Simulation summary

## tetragonal SnRh4Y5 (P4/mmm, tetragonal)
r2SCAN results
occupation n_4d per Y atom: 2.0
Y 4d-band center vs. EF (occupied states): -2.50 eV
occupation n_4d per Rh atom: 8.4
Rh 4d-band center vs. EF (occupied states): -2.51 eV
occupation n_5s per Sn atom: 1.4
Sn 5s-band center vs. EF (occupied states): -7.41 eV

## cubic In4GeS4 (Pa-3, cubic)
r2SCAN results
lattice thermal conductivity along the a axis at room temperature from the Boltzmann transport equation with r2SCAN: 4.22 W m-1 K-1
κL along b at room temperature (r2SCAN, phonon BTE): 4.22 W m-1 K-1
lattice thermal conductivity κL in the c direction at room temperature from the phonon BTE with the r2SCAN functional: 4.22 W m-1 K-1
phonon MFP at 50% of cumulative κL at room temperature from the Boltzmann transport equation with r2SCAN: 275.9 nm
isotope-pure κph at room temperature, averaged over directions (BTE, r2SCAN): 4.23 W m-1 K-1
Γ_4ph/Γ_total of heat-carrying phonons at room temperature (r2SCAN, BTE): 5.7 %

## InTi3Se6 (R-3)
r²SCAN+rVV10 results
σ_abs/V for a small spherical nanoparticle in water at λ = 400–700 nm: 14 μm²/μm³
σ_abs/V for a small spherical nanoparticle in water at λ = 700–1350 nm: 6.6 μm²/μm³

## hexagonal MnLa4OS6 (P6_3mc, hexagonal)
r2SCAN results
percentage change in lattice constant a for a volume change of 1%: 0.32
% change in c per 1% change in cell volume: 0.36